## Li4PuO4 (C2/m)
r2SCAN results
volume: 12 A^3/atom

## YCrO3 (yttrium orthochromite) (R-3c)
r2SCAN+U results
separation of the two highest valence bands in the VBM spin channel: 0.12 eV

## Cr2F6Sr (C2/m)
r2SCAN + spin-orbit coupling results
magnetocrystalline anisotropy constant: 0.98 MJ/m³
magneto-crystalline anisotropy energy E_MCA: 0.42 meV per magnetic atom

## La2AgAl7 (P4mm)
r2SCAN+rVV10 results
volume: 21 A^3/atom

## Sc2VPt9 (P4/mmm)
r2SCAN results
3d-projected electron count per Sc site in the occupied bands: 1.8
centre of gravity of the occupied Sc 3d states with respect to the Fermi energy: -3.22 eV
3d-projected electron count per V site in the occupied bands: 3.7
centre of gravity of the occupied V 3d states with respect to the Fermi energy: -2.29 eV
5d-projected electron count per Pt site in the occupied bands: 8.9
centre of gravity of the occupied Pt 5d states with respect to the Fermi energy: -3.57 eV

## BCSc6Sn2 (Fm-3m)
LDA results
volume: 18 A^3/atom

## Ca2Al2O5 (Ima2), Li on Ca's site
r2SCAN with HSE06 band edges results
remark: further charges may be stable
emission linewidth at room temperature for electron capture by the 0 charge state: 0.71 eV

## Ba2CuMg (R3m)
r2SCAN results
phonon resistivity ρ_ph perpendicular to c at room temperature: 46.05 μΩ cm
c-axis electron-phonon resistivity at room temperature: 64.89 μΩ cm
dimensionless electron–phonon coupling λ_el-ph: 0.421
electronic mean free path ℓ at room temperature: 4.557 nm

## LaV6Sn6 (P6/mmm)
r2SCAN results
modulus of rigidity: 67.4 GPa
tensile modulus: 158 GPa
ν: 0.17
calculated density: 7.38 g/cm³
incompressibility K: 77.4 GPa
universal elastic anisotropy index: 0.19

## BiS6Sb3 (P21/m), plane: (-1 0 2), donors: 5, acceptors: 5, bias: 0.3
Kwant, on bands from HSE06 with spin-orbit coupling results
remark: or less, for an indirect gap, without phonons
tunnel diode peak current density J_P: -6 log₁₀ of A/cm²

## IrSi3Y (I4mm), As substitutional on Si (5-fold site), substitution level 1/15
HSE06 results
electronic DOS in a window of about ±0.4 eV centered on the Fermi energy: 0.237 states/eV per atom

## Ti2Ni9Pd (P4/mmm)
r2SCAN results
ε_1 at 633 nm: -3.7
imaginary permittivity ε″ at 633 nm: 32